| Crystal | Symmetry | Theory | Elastic constant (C11) [GPa] | Elastic constant (C12) [GPa] | Elastic constant (C13) [GPa] | Elastic constant (C22) [GPa] | Elastic constant (C23) [GPa] | Elastic constant (C33) [GPa] |
|---|---|---|---|---|---|---|---|---|
| C12H18BBrN3P | P-1, no. 2 | r²SCAN+rVV10 | 15.3 | 8.1 | 8.7 | 13.0 | 6.7 | 11.2 |